Simulation summary

Compound, Symmetry, Theory, Remark, Result
yttrium nickel zinc silicide Y2NiZnSi2, Pmm2, PET-OMat-S (machine-learned potential), without LO-TO splitting, highest zone-center phonon frequency 360 cm⁻¹
barium scandium gold selenide BaScAuSe3, P2_1/m, PET-MAD-S 1.6 (machine-learned potential), -, bulk modulus 48 GPa